Simulation summary

compound	symmetry	case	functional	remark	result
monoclinic Ba2CeYO6	P21/c, monoclinic	-	r²SCAN	-	ρλ along the worst axis 33.3 ×10⁻¹⁶ Ω m²; spin polarization of the current -100 %
B2 IrAl	-	+2.25% biaxial (110) strain at constant perpendicular cell length	r²SCAN	without LO-TO splitting	maximum zone-center phonon frequency (no LO-TO splitting) 280 cm⁻¹
trigonal SrPt6B4	P-3m1, trigonal	-	r²SCAN	-	bulk modulus B 180 GPa
monoclinic Y2OI3	C2/m, monoclinic	-	HSE06	-	computed smallest direct gap 1.41 eV; computed Eg (with SOC) 0.90 eV; computed minimum vertical band gap in the presence of SOC 1.39 eV
Li7NbO6	R3	-	r2SCAN + spin-orbit coupling	-	energy separation of the spin-split valence bands 0.00 meV; magnitude of the conduction-band spin splitting 0.00 meV
cubic NbCr4Ga	F-43m, cubic	-	r²SCAN	-	E_f 0.17 eV atom⁻¹
La3Ag4P4O2	I4/mmm	-	r²SCAN	-	optical reflectivity R at 450 nm 45 %; optical reflectivity R at 550 nm 36 %; optical reflectivity R at 633 nm 36 %; optical reflectivity R at 650 nm 37 %
monoclinic Ca8IrGa2	C2/m, monoclinic	-	r²SCAN	-	unscreened Drude ħω_p 1.97 eV; lowest principal unscreened plasma frequency 1.89 eV; energy of the lowest-lying plasmon 10.61 eV; negative of the ratio of the real to the imaginary part of the permittivity at 633 nm 0.28; solar absorptance αs (opaque) 46 %; luminous transmittance of a 10 nm thick film 33 %
double perovskite Ba2MgUO6	-	(110) surface	r²SCAN	-	surface energy 1.03 J/m²
TiTa2W3	P4/mmm	-	PET-OMAD-S (machine-learned potential)	-	frequency of the lowest Γ-point optical mode (negative values denote imaginary frequencies) 65.57 cm⁻¹
cubic LaIn2	Fd-3m, cubic	-	r2SCAN+SOC	-	E_f -0.63 eV atom⁻¹
monoclinic KInGe2O6	C2/c, monoclinic	-	MACE-MPA-0 (machine-learned potential)	-	atomic volume 14.0 Å³/atom
monoclinic Cs2KAg	P21/m, monoclinic	-	r²SCAN	-	atomic volume 68.8 Å³/atom
orthorhombic VRh2Ir	Cmcm, orthorhombic	-	r²SCAN	-	shear modulus 158 GPa; Young's modulus 403 GPa
SmBi2O4I	P4/mmm	holes	HSE06	-	maximum power factor per unit relaxation time (PF/τ) at 300 K 17 ×10¹⁰ W/(m K² s); maximum power factor per unit relaxation time (PF/τ) at 600 K 34 ×10¹⁰ W/(m K² s); maximum power factor per unit relaxation time (PF/τ) at 900 K 58 ×10¹⁰ W/(m K² s)
MgPd6Cu5	Immm	-	r²SCAN	-	plasma energy ħω_p 5.51 eV; Fermi velocity vF (rms) 8.31 ×10⁵ m/s; electrical resistivity times electron MFP 13.7 ×10⁻¹⁶ Ω m²; minimum plasma frequency 5.41 eV; highest plasma frequency ωp in any direction 5.62 eV; electrical resistivity times electron mean free path (ρ·λ) for transport along the best axis 13.5 ×10⁻¹⁶ Ω m²
crystalline Os gate on a-HfSiO4, with 4.5 O/nm² at the interface	-	-	r²SCAN	a learned potential made the glass	Φm,vac (separated metal slab) 5.710 eV; unrelaxed work of separation 0.828 J/m²
cubic ScCu4In	F-43m, cubic	-	r²SCAN	-	shear modulus 67.7 GPa; Young's modulus 173 GPa
monoclinic HgTi2Br6	C2/m, monoclinic	-	r2SCAN+U+rVV10	-	mh* (6° from c) 0.71 m_e; hole mass 6° off the bc-plane normal 1.8 m_e; effective mass of holes in the b direction 2.4 m_e
tetragonal V2WO6	P42/mnm, tetragonal	O vacancy (v(O)) diffusion, ion charge: -2, path: the easiest that leads in all three directions	r2SCAN+U on a learned potential's paths	-	Em (3D) 1.43 eV
rhombohedral HfNb2Co9	R-3m, rhombohedral	-	r²SCAN	-	magnitude of the spin contribution to the hafnium magnetic moment in the presence of SOC 0.32 μB; magnitude of the spin contribution to the cobalt magnetic moment in the presence of SOC 1.69 μB; total spin moment M_spin with spin–orbit coupling (SOC) 13.63 μB per formula unit
Ti2MoSn	Ama2	-	GGA-PBEsol	-	frequency of the lowest Γ-point optical mode (negative values denote imaginary frequencies) 87.01 cm⁻¹
Gd4Zr3O12	P-1	-	r²SCAN	-	centroid of the Gd-projected phonon DOS 142 cm⁻¹; centroid of the Zr-projected phonon DOS 224 cm⁻¹; centroid of the O-projected phonon DOS 413 cm⁻¹
monoclinic Al4N3P	Pm, monoclinic	+3% biaxial (001) strain at constant perpendicular cell length	HISS	-	frequency of the lowest Γ-point optical mode (negative values denote imaginary frequencies) 182.8 cm⁻¹